DFT results

At the DFT (PBE) level, La5Mg3 (Cmmm) shows a volume of the unit cell (Z = 2) of 525.1 Å³ and a volume per atom of 32.82 Å³.

At the MACE-MPA-0 (machine-learned potential) level, CaSrTi2O6 (Amm2) shows a cell volume V of 243.6 Å³ and a number of formula units Z of 2.